* TaWSe2Te2 (P-6m2): optB88-vdW unit cell volume 149.3 Å³, number of atoms in the cell 6
* monoclinic YbHO<sub>2</sub>: mBEEF volume of the conventional unit cell (Z = 2) 82.14 Å³, volume per atom 10.27 Å³
* PdCu4Sn (F-43m): r2SCAN cell volume V 327.9 Å³, number of formula units Z 4
* W2Co3Ni3 (R32): r2SCAN unit cell volume (hexagonal axes, 24 atoms) 279.6 Å³
* CeCu2Al3 (P6/mmm): LDA volume of the conventional unit cell (6 atoms) 97.06 Å³
* Mg<sub>2</sub>PbSnTe<sub>4</sub> (P2/m, No. 10): PET-OMat-S (machine-learned potential) unit cell volume 243.5 Å³, number of formula units Z 1
* TmNi₃Ga₂ (P6/mmm, hexagonal): r2SCAN conventional cell volume (18 atoms) 258.7 Å³, volume per atom 14.37 Å³
* CePd₂In (P6₃/mmc, hexagonal): r2SCAN volume of the unit cell (8 atoms) 172.1 Å³
* monoclinic hafnia: PBEsol volume of the conventional unit cell 135.4 Å³, number of atoms in the cell 12
* Zr<sub>3</sub>PtCu<sub>2</sub>Al<sub>3</sub> (P-62m, No. 189): EAM (force field) (remark: doubtful: it relaxed to a cell whose proportions differ from the given one's by over 8%) volume of the unit cell (9 atoms) 154.8 Å³, volume per atom 17.20 Å³
* Sr<sub>4</sub>Ni<sub>2</sub>AgAuAl<sub>8</sub> (Cm, No. 8): PBEsol unit cell volume (Z = 2) 689.8 Å³
* rhombohedral PrMn<sub>7</sub>O<sub>12</sub>: r2SCAN+U volume of the unit cell (hexagonal axes) 627.6 Å³, number of formula units Z 3
* Bi<sub>2</sub>AsS<sub>2</sub> (C2/m, No. 12): PBEsol unit cell volume (Z = 4) 496.7 Å³, volume per atom 24.84 Å³
* Mg<sub>30</sub>CoFeO<sub>32</sub> (P4/mmm, No. 123): r2SCAN+U unit cell volume 597.8 Å³, number of formula units Z 1
* HfAuCuZn (F-43m, No. 216): r2SCAN+SOC volume of the conventional unit cell (16 atoms) 254.9 Å³
* MgRu (P4/mmm): r2SCAN conventional cell volume 31.40 Å³, number of atoms in the cell 2
* cubic BaZrO3 (Pm-3m): PBEsol unit cell volume (Z = 1) 73.16 Å³
* VCo3B2 (P6/mmm): HSE12s (remark: doubtful: it relaxed to a cell whose proportions differ from the given one's by over 8%) cell volume V (Z = 1) 55.02 Å³
* Nb<sub>8</sub>Co<sub>12</sub>GaSiGe<sub>2</sub> (P3m1, No. 156): PBEsol volume of the conventional unit cell 304.0 Å³, number of atoms in the cell 24
* Sr<sub>4</sub>MgAsP<sub>7</sub> (Cm, No. 8): r2SCAN cell volume V 653.0 Å³, number of atoms in the cell 26
* KY(TeO<sub>3</sub>)<sub>2</sub> (P2<sub>1</sub>/c, No. 14): r2SCAN volume of the unit cell (Z = 2) 344.6 Å³
* ZnGa<sub>2</sub>SiN<sub>4</sub> (I-42m, No. 121): PET-OMat-S (machine-learned potential) unit cell volume (16 atoms) 178.0 Å³
* TlHgSe (P2<sub>1</sub>/c, No. 14): r2SCAN cell volume V (12 atoms) 378.2 Å³
* SiGe<sub>7</sub> (Pmm2, No. 25): PET-OMat-S (machine-learned potential) volume of the unit cell 187.3 Å³, number of formula units Z 1
* Ac<sub>2</sub>NiMnO<sub>6</sub> (P-3m1, No. 164): r2SCAN+U cell volume (30 atoms) 367.2 Å³, volume per atom 12.24 Å³
* Cu<sub>2</sub>HgCl<sub>3</sub>I (P1, No. 1): PET-OMAD-S (machine-learned potential) unit cell volume 179.3 Å³, number of atoms in the cell 7, volume per atom 25.61 Å³
* LaPd<sub>2</sub>Sb<sub>2</sub> (P4/nmm, No. 129): r2SCAN unit-cell volume (10 atoms) 229.8 Å³
* Sc<sub>3</sub>MgZn (Cmcm, No. 63): r2SCAN unit cell volume (Z = 4) 431.2 Å³, volume per atom 21.56 Å³
* monoclinic indium tantalate: r2SCAN unit-cell volume (Z = 2) 145.9 Å³
* Pd<sub>8</sub>Sn (I4/mmm, No. 139): r2SCAN unit cell volume 277.7 Å³, number of atoms in the cell 18, volume per atom 15.43 Å³
* Ba<sub>2</sub>Sr<sub>2</sub>Mg (I4/mmm, No. 139): r2SCAN conventional cell volume (10 atoms) 535.4 Å³
* MgTa<sub>3</sub>N<sub>4</sub> (P6<sub>3</sub>/mmc, No. 194): r2SCAN unit cell volume (Z = 2) 168.0 Å³